r2SCAN gives PdRh2S4 (Fd-3m) an absorption of a small sphere in water (400 to 700 nm) of 13 μm²/μm³ and an absorption of a small sphere in water (700 to 1350 nm) of 6.8 μm²/μm³.
MACE-MPA-0 (machine-learned potential) gives LaTaN2O (Fmm2) a lowest optical phonon at the zone centre (negative if imaginary) of -66.88 cm⁻¹.
r2SCAN predicts that LaFeIrSi2 (No. 119) has an energy of formation of -0.8 eV per atom.
r2SCAN predicts that Na3SnSi3O9F (No. 12) has an electron mass (at 15° from [10−1]) of 0.50 m_e, an electron mass (at 13° from [101]) of 0.55 m_e and an electron mass (along b) of 0.56 m_e.
r2SCAN predicts that the B 1s core level of Nd(HF)(BF4)2F (P21/m) (reference: ZrB2, in space group 191) has a binding energy from the valence band top of 190.53 eV, a binding energy shift of 2.63 eV, an initial state part of the shift of -1.76 eV and a screening part of the shift of 4.39 eV.
r2SCAN predicts that AcZrSbO6 (P-31c) has a distance to the next valence band of 0.00 eV.
r2SCAN+SOC predicts that ordered Cd0.5Zn0.5O (No. 33) (remark: The undoped crystal's own electrons and holes change the coefficient by 10 μV/K or more up to 10¹⁹ per cm³ at 600 K and up to 10²⁰ at 900 K, and the second set's often at heavier doping and lower temperature too. Those values, of which some even have their sign reversed, hang on the gap, and on giving electrons and holes the same relaxation time. r2SCAN usually makes a gap too narrow. HSE06 gives these bands a gap of 1.59 eV) has a undoped conductivity over relaxation time (c, 300 K) of 0.00022 ×10¹⁸ per Ω m s, a undoped conductivity over relaxation time (c, 600 K) of 0.062 ×10¹⁸ per Ω m s and a undoped conductivity over relaxation time (c, 900 K) of 0.50 ×10¹⁸ per Ω m s.
r2SCAN predicts that CaAu2AlSi (No. 119) has a quadrupole coupling size (Al) of 5.17 MHz, a highest NQR line (Al) of 1.55 MHz, a field gradient Vzz (Si) of -1.02 ×10²¹ V/m² and a field gradient's asymmetry (Si) of 0.00.